First-principles data

Q: What does DFT-r2SCAN give for Ir4Ge3 (C2/m)?
A: The net magnetic moment is 0.00 μB per atom.

Task: estimate the r²SCAN+rVV10 result for KAgUSe₃ (Cmcm).
Answer: net magnetic moment 0.33 μB per atom

Q: What does DFT-PBEsol give for thiospinel CuV₂S₄?
A: The net magnetic moment is 0.00 μB per atom.

Q: What does DFT-r2SCAN give for trigonal Cr₂S₃?
A: The net magnetic moment is 0.30 μB per atom.

Q: What does MS1 give for epsilon-Co₃N (-0.75% equibiaxial strain in (11-20))?
A: The net magnetic moment is 0.78 μB per atom.

Q: What does r²SCAN+rVV10 give for K2YPuS4 (P2/m)?
A: The net magnetic moment is 0.62 μB per atom.

Task: estimate the r²SCAN+rVV10 result for Ag3ZrNbS5 (P-1).
Answer: net magnetic moment 0.00 μB per atom

Q: What does TASK give for CuZrF₆ (P-1)?
A: The net magnetic moment is 0.12 μB per atom.

Task: estimate the DFT (LDA) result for SrCo₂SiGe (I4mm) (lattice parameters set to SrRh₂SiGe values).
Answer: net magnetic moment 0.11 μB per atom

Task: estimate the optB86b-vdW result for Ba₄O₃ (R-3m).
Answer: net magnetic moment 0.00 μB per atom

Task: estimate the DFT-r2SCAN result for RbZn3(CO3)4 (R32).
Answer: net magnetic moment 0.05 μB per atom

Task: estimate the DFT-r2SCAN result for BaCa₃Pd (Pm-3m).
Answer: net magnetic moment 0.10 μB per atom

Task: estimate the vdW-DF-cx result for filled skutterudite CeFe₄P₁₂ (Im-3).
Answer: net magnetic moment 0.00 μB per atom

Q: What does r²SCAN+U+rVV10 give for TlMoBr₆ (P-1)?
A: The net magnetic moment is 0.00 μB per atom.

Q: What does r²SCAN+U+rVV10 give for KCoMoCl₆ (C2)?
A: The net magnetic moment is 0.00 μB per atom.

Task: estimate the BLYP result for K₃Cr₂P₃S₁₂ (P2₁/c) (remark: it relaxed far from the starting structure; in its own antiferromagnetic order).
Answer: net magnetic moment 0.00 μB per atom

Task: estimate the r²SCAN+U result for WO2 (C2/c).
Answer: net magnetic moment 0.67 μB per atom

Q: What does DFT-r2SCAN give for LaV₂Cu₂ (P-3m1) (remark: the magnetic order is undecided)?
A: The net magnetic moment is 0.07 μB per atom.

Task: estimate the r²SCAN+rVV10 result for Gd₃BiO₄I₄ (Amm2).
Answer: net magnetic moment 0.00 μB per atom

Task: estimate the DFT-r2SCAN result for NaEuAg₂In₄ (Amm2).
Answer: net magnetic moment 0.89 μB per atom

Task: estimate the DFT-r2SCAN result for UPuFeIr (F-43m).
Answer: net magnetic moment 0.82 μB per atom

Q: What does DFT-r2SCAN give for Sr₂CuSi₃ (Fmmm)?
A: The net magnetic moment is 0.00 μB per atom.

Task: estimate the DFT-r2SCAN result for Zr₅O₂N (C2/c).
Answer: net magnetic moment 0.00 μB per atom

Task: estimate the r²SCAN+U+rVV10 result for TlCrCl₃ (Pnma).
Answer: net magnetic moment 0.00 μB per atom